DFT results

Ba2Sr2P2O (space group No. 139) by r2SCAN+rVV10 and r2SCAN -> dimensionless Fröhlich coupling strength for electrons 1.34, e⁻ polaron binding energy 41 meV, electron polaron effective mass 0.35 m_0, hole Fröhlich coupling constant 1.65, polaron binding energy Ep (holes) 51 meV, polaron-renormalised hole mass 0.58 m_0
Mn2GaC MAX phase (space group No. 194) by DFT-r2SCAN -> electronic DOS at the Fermi energy 0.39 per eV per atom
SrSc2Se4 (space group Cmcm) by r2SCAN+rVV10 -> V/N 24.5 Å^3/atom
Ir2Al9 (space group No. 14), (001) face, Al termination above 3 Al and, on the other side, Ir termination above 2 Al by DFT-r2SCAN -> surface energy averaged over both terminations 1.57 J/m^2, mean direction-averaged surface stress (tensile positive) 0.8 N/m
Ba2GaNbO6 (space group No. 123), uniaxially strained by -2.4% along [100] by r2SCAN+D3(BJ)-ATM -> E(ε) − E(0) 6.603 meV per atom, uniaxial stress (tension positive) -6.852 GPa
fcc Pt(100) on orthorhombic BaTiO3(100) by r2SCAN+rVV10 -> closest atomic contact across the interface 2.10 angstrom, interface dipole barrier 1.24 eV
crystalline Au3Ta/ZrO2, interfacial oxygen 4.5 nm⁻² by r2SCAN with HSE06 band edges (remark: a learned potential made the glass; doubtful) -> p-type barrier height 3.098 eV
Th2Fe17H3 (space group No. 166) by DFT-r2SCAN -> ρ × λ (worst axis) 24.8 ×10⁻¹⁶ Ω m², transport spin polarization Pt 74 %